{"formula": "Ba2AuP", "sg": "Fm-3m", "xc": "PET-MAD-S 1.6+D3(BJ) (machine-learned potential)", "unit cell volume (Z = 4) [Å³]": 478.2}
{"formula": "Sn3SeTe2", "sg": "P-3m1", "xc": "PBEsol", "cell volume [Å³]": 352.8, "number of formula units Z": 2}
{"formula": "HfNbCSi", "sg": "P-3m1", "xc": "PET-OMAD-S (machine-learned potential)", "unit-cell volume [Å³]": 115.6, "number of formula units Z": 2}
{"formula": "In2Ga5As7", "sg": "I-4m2", "xc": "r²SCAN", "unit cell volume [Å³]": 680.8, "number of atoms in the cell": 28}
{"formula": "Al5P2As2Sb", "sg": "I-4m2", "xc": "PBEsol", "volume of the unit cell [Å³]": 461.0, "number of formula units Z": 2}
{"formula": "ZnMoS4", "sg": "I-4", "xc": "vdW-DF3-opt2", "cell volume [Å³]": 278.4, "number of atoms in the cell": 12}
{"formula": "K2Ag2ZrSe4", "sg": "C2/m", "xc": "PBEsol", "unit cell volume (Z = 2) [Å³]": 441.7}
{"formula": "SnMo2F8", "sg": "Cm", "xc": "r2SCAN+U", "volume of the conventional unit cell (22 atoms) [Å³]": 401.5}